Q: What does HSE06 give for CsBa2Mn2F11 [I4/mmm, tetragonal]?
A: The maximum absolute site-projected moment within Mn spheres is 3.29 μB.